Formula, Theory, Remark, Computed band gap of the slab [eV]
amorphous SiO2/largely crystalline HfO2 with a layer of C-Dy oxide containing 50% C and 50% Dy, r2SCAN with HSE06's opening, a learned potential made the glass; 4f levels left out, 4.979